r2SCAN+U predicts that Ba2Fe2O5 (P21) has a net moment of 0.00 μB/formula unit. r2SCAN+rVV10 gives Ba3PoS2 (P63/mmc) a net moment of 0.00 μB/formula unit. DFT (PBE) predicts that MnRuPd2 (Pmmm) (remark: not the ground state) has a total spin moment of 3.61 μB/formula unit. DFT (r2SCAN) predicts that Ta5W4B2 (Cmmm) has a total magnetic moment of 0.00 μB per formula unit.